{"compound": "CdZn4O5", "space_group": "I-4m2", "system": "F on O's site, site 4f at 0 0.5 0.06", "method": "r²SCAN with HSE06 band edges", "remark": "further charges may be stable", "transition level above valence band (+1/0) [eV]": 1.86, "transition level below conduction band (+1/0) [eV]": 0.02}
{"compound": "a-Al–Hf–O (25 at.% Al, 12.5 at.% Hf and 62.5 at.% O)", "system": "In-for-Al substitution, averaged over sites", "method": "hybrid DFT (HSE06)", "remark": "this method failed its lab check; a learned potential made the glass; the carrier often lies away from the defect", "transition level above valence band (+1/0) [eV]": 0.90, "transition level below conduction band (+1/0) [eV]": 4.83}
{"compound": "PbAs2O6", "space_group": "P-31m, #162", "system": "vacancy on the O sublattice", "method": "DD-RSH-CAM", "remark": "further charges may be stable", "transition level above valence band (+2/-2) [eV]": 3.21, "transition level below conduction band (+2/-2) [eV]": 1.75}
{"compound": "SrSiN2", "space_group": "P2_1/c, #14", "system": "vacancy on the N sublattice, Wyck. 4e, frac. coords [0.29, 0.09, 0.92]", "method": "r²SCAN with HSE06 band edges", "transition level above valence band (0/-1) [eV]": 3.20, "transition level below conduction band (0/-1) [eV]": 0.87}
{"compound": "Mg2(SeO3)F2", "space_group": "Pnma", "system": "O vacancy, site 4c at 0.16 0.25 0.1", "method": "hybrid DFT (HSE06)", "transition level above valence band (+2/+1) [eV]": 1.87, "transition level below conduction band (+2/+1) [eV]": 4.93, "transition level above valence band (+1/0) [eV]": 2.62, "transition level below conduction band (+1/0) [eV]": 4.19}
{"compound": "Zn3As2O8", "space_group": "P2_1/c, #14", "system": "As self-interstitial", "method": "DD-RSH-CAM", "remark": "further charges may be stable", "transition level above valence band (+3/+1) [eV]": 4.56, "transition level below conduction band (+3/+1) [eV]": 2.17, "transition level above valence band (+1/0) [eV]": 6.68, "transition level below conduction band (+1/0) [eV]": 0.05}
{"compound": "half-Heusler RuNbSb", "space_group": "F-43m, #216", "system": "H in an interstitial position", "method": "DD-RSH-CAM", "transition level above valence band (+1/0) [eV]": 0.82, "transition level below conduction band (+1/0) [eV]": 0.00}
{"compound": "Sc2GeTe4", "space_group": "C2/m, #12", "system": "Ge-on-Te antisite defect, crystallographic site 4i, (x, y, z) = (0.37, 0, 0.02)", "method": "r²SCAN+rVV10 with HSE06 band edges", "remark": "further charges may be stable", "transition level above valence band (+2/0) [eV]": 0.07, "transition level below conduction band (+2/0) [eV]": 0.73, "transition level above valence band (0/-1) [eV]": 0.11, "transition level below conduction band (0/-1) [eV]": 0.69, "transition level above valence band (-1/-2) [eV]": 0.12, "transition level below conduction band (-1/-2) [eV]": 0.68}
{"compound": "scheelite-type MoCaO4", "system": "Nb-for-Mo substitution", "method": "r²SCAN with HSE06 band edges", "remark": "further charges may be stable", "transition level above valence band (0/-1) [eV]": 1.45, "transition level below conduction band (0/-1) [eV]": 3.43}
{"compound": "WMoO6", "space_group": "Amm2", "system": "interstitial H", "method": "r²SCAN with HSE06 band edges", "transition level above valence band (+1/0) [eV]": 2.72, "transition level below conduction band (+1/0) [eV]": 0.01}
{"compound": "wurtzite AlN", "space_group": "P6_3mc, #186", "system": "N-on-Al antisite defect", "method": "DD-RSH-CAM", "transition level above valence band (+2/+1) [eV]": 1.80, "transition level below conduction band (+2/+1) [eV]": 4.67, "transition level above valence band (+1/0) [eV]": 3.09, "transition level below conduction band (+1/0) [eV]": 3.38, "transition level above valence band (0/-1) [eV]": 3.23, "transition level below conduction band (0/-1) [eV]": 3.24}
{"compound": "kermesite (Sb2OS2)", "system": "vacancy on the O sublattice, crystallographic site 2i, (x, y, z) = (0.07, 0.91, 0.07)", "method": "hybrid DFT (HSE06)", "remark": "further charges may be stable", "transition level above valence band (+2/0) [eV]": 1.84, "transition level below conduction band (+2/0) [eV]": 0.12}
{"compound": "tetragonal MoSrO4", "system": "H in an interstitial position", "method": "r²SCAN with HSE06 band edges", "transition level above valence band (+1/0) [eV]": 3.90, "transition level below conduction band (+1/0) [eV]": 1.34, "transition level above valence band (0/-1) [eV]": 4.61, "transition level below conduction band (0/-1) [eV]": 0.64}
{"compound": "HgCuAgGeS4", "space_group": "I-4, #82", "system": "Tm-for-Hg substitution", "method": "hybrid DFT (HSE06)", "remark": "4f levels left out", "transition level above valence band (+1/0) [eV]": 1.04, "transition level below conduction band (+1/0) [eV]": 0.00}
{"compound": "h-InYO3", "system": "vacancy on the O sublattice, Wyck. 6c, x/a = 0.31, y/b = 0, z/c = 0.1", "method": "DD-RSH-CAM", "remark": "further charges may be stable", "transition level above valence band (+2/+1) [eV]": 3.71, "transition level below conduction band (+2/+1) [eV]": 1.06, "transition level above valence band (+1/0) [eV]": 3.78, "transition level below conduction band (+1/0) [eV]": 0.99}
{"compound": "copper niobium oxide CuNb3O8", "space_group": "P2_1/c, #14", "system": "Cu-on-Nb antisite defect, Wyck. 4e, frac. coords [0.25, 0.75, 0.42]", "method": "r²SCAN with HSE06 band edges", "remark": "further charges may be stable", "transition level above valence band (-3/-4) [eV]": 1.05, "transition level below conduction band (-3/-4) [eV]": 0.72}
{"compound": "a-Zr–Al–O (18.2 at.% Zr, 18.2 at.% Al and 63.6 at.% O)", "system": "Co in an interstitial position, averaged over sites", "method": "hybrid DFT (HSE06)", "remark": "this method failed its lab check; a learned potential made the glass", "transition level above valence band (+1/0) [eV]": 4.36, "transition level below conduction band (+1/0) [eV]": 0.91}
{"compound": "ZnAg2GeSe4", "space_group": "I-4, #82", "system": "Tm-for-Ag substitution, Wyck. 2c, x/a = 0, y/b = 0.5, z/c = 0.25", "method": "hybrid DFT (HSE06)", "remark": "further charges may be stable; 4f levels left out", "transition level above valence band (+2/0) [eV]": 1.18, "transition level below conduction band (+2/0) [eV]": 0.08}
{"compound": "w-BN", "space_group": "P63mc", "system": "interstitial N", "method": "DD-RSH-CAM", "transition level above valence band (+1/0) [eV]": 1.80, "transition level below conduction band (+1/0) [eV]": 5.57, "transition level above valence band (0/-1) [eV]": 3.37, "transition level below conduction band (0/-1) [eV]": 4.00}
{"compound": "PtP2O6", "space_group": "Pmna, #53", "system": "Cl-for-O substitution, crystallographic site 8i, (x, y, z) = (0.11, 0.26, 0.83)", "method": "r²SCAN with HSE06 band edges", "transition level above valence band (+1/0) [eV]": 2.20, "transition level below conduction band (+1/0) [eV]": 2.19, "transition level above valence band (0/-1) [eV]": 2.47, "transition level below conduction band (0/-1) [eV]": 1.92}
{"compound": "leiteite (ZnAs2O4)", "system": "Dy-for-Zn substitution", "method": "hybrid DFT (HSE06)", "remark": "4f levels left out", "transition level above valence band (+1/0) [eV]": 3.68, "transition level below conduction band (+1/0) [eV]": 1.17, "transition level above valence band (0/-1) [eV]": 3.75, "transition level below conduction band (0/-1) [eV]": 1.09}
{"compound": "zircon-type VLuO4", "system": "Mg-for-Lu substitution", "method": "r²SCAN with HSE06 band edges", "remark": "further charges may be stable", "transition level above valence band (0/-1) [eV]": 0.96, "transition level below conduction band (0/-1) [eV]": 3.52}
{"compound": "a-Zr–O (33.3 at.% Zr and 66.7 at.% O)", "system": "Cu in an interstitial position, averaged over sites", "method": "DFT (r2SCAN)", "remark": "the same calculation in HSE06 failed its lab check; a learned potential made the glass", "transition level above valence band (+3/+2) [eV]": 0.39, "transition level above valence band (+2/+1) [eV]": 1.30, "transition level above valence band (+1/0) [eV]": 3.66, "transition level above valence band (0/-1) [eV]": 3.22, "transition level above valence band (+1/-1) [eV]": 3.44}
{"compound": "cubic Y2O3", "system": "complex of an Al-for-Y substitution and a Ge-for-Y substitution", "method": "hybrid DFT (HSE06)", "remark": "some electrons of Al_Y–Ge_Y(-3) may be the host's own; some electrons of Al_Y–Ge_Y(-5) may be the host's own; Al_Y–Ge_Y(-5) may not be converged", "transition level above valence band (-3/-5) [eV]": 5.50, "transition level below conduction band (-3/-5) [eV]": 0.16}